When ordered Cs0.375Rb0.125K0.5Cl in R-3m, #166 is calculated with r2SCAN+rVV10, the volume per atom is 34.8 Å³ per atom.